r2SCAN+U gives Ca2 Cr1 Nb1 O6 (I4/m) an average Bader charge of Ca of 1.62 e, an average Bader charge of Cr of 1.91 e, an average Bader charge of Nb of 2.83 e and an average Bader charge of O of -1.33 e.
r2SCAN meta-GGA gives In1 Os2 Pa2 (P4/mbm) an average Bader charge of Pa of 1.45 e, an average Bader charge of Os of -1.41 e and an average Bader charge of In of -0.08 e.
r2SCAN+rVV10 gives C2H4N4O (P21/c) an average Bader charge of C of 0.94 e, an average Bader charge of H of 0.30 e, an average Bader charge of O of -1.27 e and an average Bader charge of N of -0.45 e.
r2SCAN meta-GGA gives LaCuAs2 (I4/mmm) an average Bader charge of La of 1.60 e, an average Bader charge of Cu of 0.13 e and an average Bader charge of As of -0.86 e.
r2SCAN+U predicts that MgV4O10·4H2O (P-1) has an average Bader charge of Mg of 1.79 e, an average Bader charge of V of 2.22 e, an average Bader charge of O of -1.12 e and an average Bader charge of H of 0.63 e.
r2SCAN+rVV10 predicts that As1 Sm1 Te1 (Pnma) has an average Bader charge of Sm of 1.67 e, an average Bader charge of As of -0.61 e and an average Bader charge of Te of -1.05 e.
r2SCAN+U predicts that Ag2 Al1 Co1 F7 (P-1) has an average Bader charge of Ag of 0.81 e, an average Bader charge of Co of 1.57 e, an average Bader charge of Al of 2.64 e and an average Bader charge of F of -0.83 e.
r2SCAN meta-GGA gives Al1 Au1 La2 (P4/mmm) an average Bader charge of La of 1.29 e, an average Bader charge of Au of -1.41 e and an average Bader charge of Al of -1.16 e.